Crystal & Symmetry & Case & Theory & Remark & Result \\
\hline
niobium manganese phosphide (NbMnP) & Pnma, #62 & - & r²SCAN & - & density of states at the Fermi energy 0.51 per eV per atom \\
V4W3Mo4 & C2/m & - & r²SCAN & - & minimum V–V interatomic distance 2.61 Å; d_NN(V–Mo) 2.66 Å; d_NN(V–W) 2.66 Å; d_NN(W–Mo) 2.67 Å \\
CsTlGeOSe2 & C2/m, #12 & - & r²SCAN+rVV10 & - & b-axis hole effective mass 0.33 m0; m_h* (4° from a*) 8.1 m0; m_h* (4° from c) 8.4 m0 \\
Rh-Zn compound Rh3Zn8 & C2/m, #12 & - & r²SCAN & - & Rh 4d PDOS at E_F (states/eV/Rh atom) 0.54; Zn 3d PDOS at E_F (states/eV/Zn atom) 0.009 \\
cubic double perovskite Sr2MgTeO6 & Fm-3m & holes & r²SCAN + SOC & - & peak thermoelectric power factor per relaxation time at 300 K 31 ×10¹⁰ W/(m K² s); peak thermoelectric power factor per relaxation time at 600 K 60 ×10¹⁰ W/(m K² s); peak thermoelectric power factor per relaxation time at 900 K 75 ×10¹⁰ W/(m K² s) \\
Nb-Pd-Cu compound NbPdCu & P-6m2, #187 & - & r²SCAN & - & bare Drude plasma energy 5.97 eV; smallest eigenvalue of the unscreened plasma frequency tensor 5.66 eV; energy of the lowest plasmon mode 11.44 eV; opaque-surface solar absorptance α_sol 38 %; visible light transmission (VLT) through a 10 nm film 17 %; width of the photon-energy range with hyperbolic dispersion 0.00 eV \\
zirconium titanium boride (Zr2TiB6) & Pbam, #55 & - & r²SCAN & - & heat of formation -0.9 eV/atom \\
SrAgAsO4 & Cmcm & Cd on Ag's site, in equilibrium with the phases into which the crystal would decompose & r²SCAN with HSE06 band edges & - & ΔH_f (E_F = E_VBM + E_g/2) 0.84 eV \\
TaFe2Ru9Ga2Al4 & C2/m & - & r²SCAN & - & incompressibility 233 GPa \\
Na2Te (111)/Cu2O (111) & - & - & r²SCAN+rVV10 & - & ideal work of separation 0.782 J/m^2; minimum atom–atom distance between film and substrate 2.21 Å; interfacial dipole energy -2.14 eV \\
ZnIn2Sb2Te & P3m1, #156 & - & r²SCAN+rVV10 & - & theoretical density 5.65 g/cm3; energy relative to the most stable decomposition products 104 meV per atom; cohesion energy 2.72 eV/atom; Fermi-level density of states 0.08 per eV per atom \\
Ta0.62Mg0.38O1.93 glass & - & - & r²SCAN+rVV10 & a learned potential made the glass & density (d) 6.751 g/cm3; tensile modulus 107.068 GPa; mean cation coordination number 5.510; average bond distance 1.995 Å; formation energy -3.040 eV/atom \\
La-Ni-Zn compound La2NiZn7 & P-4m2, #115 & - & r²SCAN & - & calculated band gap 0.0 eV \\
francium manganese telluride (Fr2MnTe2) & Ibam, #72 & - & r²SCAN & - & magnetic transition temperature (MFA) 358 K; asymptotic Curie temperature -375 K \\
Zr4CSb2N & P-3m1, #164 & - & r²SCAN & - & zz component of the C electric-field-gradient tensor in its principal axis system 0.12 ×10²¹ V/m²; C quadrupolar asymmetry parameter η_Q 0.00; zz component of the Sb electric-field-gradient tensor in its principal axis system -15.7 ×10²¹ V/m²; Sb quadrupolar asymmetry parameter η_Q 0.00; modulus of the antimony nuclear quadrupole coupling e²Qq/h 206 MHz; max. NQR freq. (Sb) 61.7 MHz \\
barium digermanate (BaGe2O5) & Cmce, #64 & for T = 600 K & r²SCAN & - & a-axis lattice thermal conductivity of a single 100 nm grain 3.0 W m⁻¹ K⁻¹; lattice thermal conductivity along the b axis within a single 100 nm grain 2.2 W m⁻¹ K⁻¹; intragrain lattice thermal conductivity along c for a grain size of 100 nm 1.1 W m⁻¹ K⁻¹ \\
Y5NbN6 & C2/m & - & r²SCAN & - & C_abs/V of a small sphere in water (400–700 nm) 12 μm²/μm³; C_abs/V of a small sphere in water (700–1350 nm) 25 μm²/μm³ \\
terbium bromide (Tb5Br8) & C2/m, #12 & - & r²SCAN+rVV10 & - & elastic modulus c44 17.3 GPa; elastic modulus c55 14.5 GPa; elastic modulus c66 13.6 GPa; elastic modulus c15 5.2 GPa; elastic modulus c25 6.1 GPa; elastic modulus c35 1.0 GPa \\
C10H8N6Se2Zn & Cmce, #64 & Va_{H}, 16g (0.11, 0.18, 0.06) & r²SCAN+rVV10 with HSE06 band edges & - & acceptor level (0/-1) above E_v 1.81 eV; acceptor level (0/-1) below E_c 1.22 eV \\
strontium tin arsenide (SrSn2As2) & R-3m, #166 & - & rev-vdW-DF2 & - & energy cost of exfoliation per unit area (ΔE_exf) 34.8 meV Å⁻² \\
(110)-oriented spinel zinc indate surface & Fd-3m, #227 & outermost layer a half layer of InO2, subsurface ZnInO2 & r²SCAN & - & displacement of surface oxygen atoms away from the middle of the slab -0.03 Å; displacement of surface indium atoms away from the middle of the slab -0.15 Å \\
cubic MnTi2O4 & - & - & r²SCAN & - & atomic volume 11 A^3/atom \\
tantalum niobium copper silicide (TaNb4Cu4Si4) & I4/m, #87 & - & r²SCAN & - & interband contribution to ε_2 at 0.5 eV 53; interband contribution to ε_2 at 0.75 eV 44; interband contribution to ε_2 at 1 eV 35; interband contribution to ε_2 at 1.25 eV 34; interband contribution to ε_2 at 1.5 eV 29; interband contribution to ε_2 at 2 eV 20 \\
zinc-blende Si0.5Ge0.5 & - & Va_{Si}-C_{Si} associate, ordered alloy & HSE & C_Si–v_Si(-2) can rearrange into a lower defect; C_Si–v_Si can rearrange into a lower defect; another spin is within 0.1 eV & spin magnetic moment in the -2 charge state 0 Bohr magnetons \\